Computed values

BaCuSb₂ (Cmcm, #63)
functional: r2SCAN+rVV10
plasma frequency: 4.66 eV
rms Fermi velocity: 9.00 ×10⁵ m/s
resistivity times mean free path: 21.8 ×10⁻¹⁶ Ω m²
lowest plasma frequency: 1.18 eV
highest plasma frequency: 6.33 eV
resistivity times mean free path along best axis: 12.1 ×10⁻¹⁶ Ω m²